DFT results

Task: estimate the r²SCAN result for AuV4SiC2 [P-6m2].
Answer: resistivity times mean free path along worst axis 17.0 ×10⁻¹⁶ Ω m²

Q: What does r²SCAN give for Zn3Rh4Fe [Pmmm]?
A: The resistivity times mean free path along worst axis is 36.3 ×10⁻¹⁶ Ω m².

Task: estimate the r²SCAN result for TaP4 [C2/c].
Answer: resistivity times mean free path along worst axis 27.8 ×10⁻¹⁶ Ω m²

Task: estimate the r²SCAN result for GaFeY2C [P4/mmm].
Answer: resistivity times mean free path along worst axis 23.7 ×10⁻¹⁶ Ω m²

Q: What does r²SCAN give for Pd2Au2In [C2/m]?
A: The resistivity times mean free path along worst axis is 11.0 ×10⁻¹⁶ Ω m².

Task: estimate the r²SCAN result for CrTa3Se6 [P6322].
Answer: resistivity times mean free path along worst axis 78.4 ×10⁻¹⁶ Ω m² and spin polarisation of current 46 %

Task: estimate the r²SCAN result for AgAu6Zn4 [I-42m].
Answer: resistivity times mean free path along worst axis 16.4 ×10⁻¹⁶ Ω m²

Q: What does r²SCAN give for Mn2Pr4As5 [P-3m1]?
A: The resistivity times mean free path along worst axis is 111 ×10⁻¹⁶ Ω m².

Q: What does r²SCAN give for ScRuSn [I4/mmm]?
A: The resistivity times mean free path along worst axis is 105 ×10⁻¹⁶ Ω m².

Task: estimate the r²SCAN result for Ag5PdBa6 [Cmmm].
Answer: resistivity times mean free path along worst axis 17.5 ×10⁻¹⁶ Ω m²

Task: estimate the r²SCAN result for Al6NiY [P4/mmm].
Answer: resistivity times mean free path along worst axis 24.7 ×10⁻¹⁶ Ω m²

Task: estimate the r²SCAN result for CaFe2O4-type Rh2NaO4.
Answer: resistivity times mean free path along worst axis 302 ×10⁻¹⁶ Ω m² and spin polarisation of current -62 %

Task: estimate the r²SCAN result for GaAuTa4C2 [P-6m2].
Answer: resistivity times mean free path along worst axis 73.3 ×10⁻¹⁶ Ω m²

Q: What does r²SCAN give for RuMoNb4 [P4/mmm]?
A: The resistivity times mean free path along worst axis is 18.3 ×10⁻¹⁶ Ω m².

Q: What does r²SCAN give for Tl2Ba [P6_3/mmc]?
A: The resistivity times mean free path along worst axis is 162 ×10⁻¹⁶ Ω m².

Q: What does r²SCAN give for Zn6MgY2 [P-3m1]?
A: The resistivity times mean free path along worst axis is 11.2 ×10⁻¹⁶ Ω m².

Q: What does r²SCAN give for Sc4SiSe2S [P2/m]?
A: The resistivity times mean free path along worst axis is 25.2 ×10⁻¹⁶ Ω m².

Task: estimate the r²SCAN result for Mn5V3Zr4 [Amm2].
Answer: resistivity times mean free path along worst axis 32.8 ×10⁻¹⁶ Ω m² and spin polarisation of current 28 %

Task: estimate the r2SCAN+rVV10 result for ZrCr2Te4 [C2/m].
Answer: resistivity times mean free path along worst axis 128 ×10⁻¹⁶ Ω m² and spin polarisation of current 55 %

Q: What does r²SCAN give for Ga3PdSc4 [Pmm2]?
A: The resistivity times mean free path along worst axis is 52.4 ×10⁻¹⁶ Ω m².

Q: What does r²SCAN give for Sn4IrCo [P4/mmm]?
A: The resistivity times mean free path along worst axis is 18.6 ×10⁻¹⁶ Ω m².

Q: What does r²SCAN give for IrNb5Ta6 [Immm]?
A: The resistivity times mean free path along worst axis is 10.3 ×10⁻¹⁶ Ω m².

Task: estimate the r²SCAN result for InPd2Eu2 [C2/c].
Answer: resistivity times mean free path along worst axis 37.8 ×10⁻¹⁶ Ω m² and spin polarisation of current 1 %

Task: estimate the r²SCAN result for ZrAu3Zn [C2/m].
Answer: resistivity times mean free path along worst axis 37.9 ×10⁻¹⁶ Ω m²